{"formula": "CaB4S7", "sg": "Pmn2_1, no. 31", "case": "at 300 K", "xc": "DFT-r2SCAN", "median mean free path of heat-carrying phonons [nm]": 5.9, "median heat-carrier speed [km/s]": 2.4, "median phonon scattering time for heat-carrying modes [ps]": 2.7}
{"formula": "Pb2UO2(PO4)2", "sg": "P-1", "xc": "DFT-r2SCAN", "lattice thermal conductivity κa at room temperature from r2SCAN BTE calculations [W/mK]": 1.26, "κ_lat,b (300 K, BTE, r2SCAN) [W/mK]": 0.95, "lattice thermal conductivity κL in the c direction at room temperature from the phonon BTE with the r2SCAN functional [W/mK]": 0.96, "phonon mean free path at 50% cumulative lattice thermal conductivity at room temperature (BTE, r2SCAN) [nm]": 16.0, "Tr(κL)/3 of the isotopically pure material at room temperature (BTE, r2SCAN functional) [W/mK]": 1.05, "4-phonon to total scattering rate ratio for heat-carrying modes (phonon BTE, r2SCAN, 300 K) [%]": 16.9}
{"formula": "CdAl4P4Se", "sg": "R3m", "case": "holes", "xc": "r²SCAN + spin-orbit coupling", "S (900 K, doping 1e+18 cm⁻³) [μV/K]": 643, "S (900 K, doping 1e+19 cm⁻³) [μV/K]": 446, "S (900 K, doping 1e+20 cm⁻³) [μV/K]": 260, "S (900 K, doping 1e+21 cm⁻³) [μV/K]": 131}
{"formula": "Sr3P4", "sg": "Fdd2, no. 43", "case": "H interstitial", "xc": "r²SCAN+rVV10 with HSE06 band edges", "remark": "further charges may be stable", "(1+/1-) level relative to the valence band maximum [eV]": 0.89, "(1+/1-) level's depth below the conduction band minimum [eV]": 0.61}
{"formula": "Ni5Zn2AlB2", "sg": "P4/mbm, no. 127", "xc": "DFT-r2SCAN", "imaginary part of the dielectric constant due to interband transitions at 3 eV": 7.3, "imaginary part of the dielectric constant due to interband transitions at 5 eV": 8.3}
{"formula": "Mo2SSeTe2", "sg": "Cm, no. 8", "case": "two-dimensional structure, 4 layers", "xc": "rVV10", "cleavage energy Ecl [J/m²]": 0.5}
{"formula": "monoclinic HfO2", "case": "complex of a La-on-Hf substitution and a W-on-Hf substitution", "xc": "DFT-HSE06", "remark": "some electrons of La_Hf–W_Hf(-4) may be the host's own; some electrons of W_Hf(-3) may be the host's own", "pairing energy (La_Hf′ + W_Hf′′′ ⇌ (La_Hf-W_Hf)′′′′, energy cost of separating the pair) [eV]": 0.02}
{"formula": "MgHg3SSe2Te", "sg": "Cm, no. 8", "xc": "WC", "calculated band gap [eV]": 0.0}
{"formula": "BSe", "sg": "R-3m, no. 166", "case": "+1.6% biaxial strain in the (0001) plane", "xc": "rev-vdW-DF2", "lowest zone-centre optic mode frequency (negative when imaginary) [cm⁻¹]": 125.4, "direction-averaged lattice contribution to the thermal conductivity at room temperature [W/mK]": 60.55, "lattice thermal conductivity κ⊥ (normal to c) at room temperature [W/mK]": 89.26, "Tr(κL)/3 at room temperature with zero isotopic mass variance [W/mK]": 121.8}
{"formula": "Ag2VO2(AsO4)", "sg": "P-1, no. 2", "case": "mobile holes (h⁺)", "xc": "r²SCAN + spin-orbit coupling", "remark": "The undoped crystal's own electrons and holes change the coefficient by 10 μV/K or more up to 10¹⁸ per cm³ at 900 K, and the second set's often at heavier doping and lower temperature too. Those values hang on the gap, and on giving electrons and holes the same relaxation time. r2SCAN usually makes a gap too narrow. HSE06 gives these bands a gap of 2.88 eV; The holes are so heavy that they may hop rather than move in bands, which the calculation assumes", "S (300 K, doping 1e+18 cm⁻³) [μV/K]": 742, "S (300 K, doping 1e+19 cm⁻³) [μV/K]": 544, "S (300 K, doping 1e+20 cm⁻³) [μV/K]": 346, "S (300 K, doping 1e+21 cm⁻³) [μV/K]": 152}
{"formula": "Ca2MgN2", "sg": "C2/m, no. 12", "case": "-1% biaxial strain in the (001) plane", "xc": "DFT-HSE06", "lowest zone-centre optic mode frequency (negative when imaginary) [cm⁻¹]": 145.2}
{"formula": "monoclinic lanthanum disilicate (011) with a tetragonal barium titanate (110) overlayer", "xc": "r²SCAN+rVV10", "work of separation [J/m²]": 1.09, "minimum distance across the interface d_min [Å]": 2.31, "interface dipole [eV]": 1.68}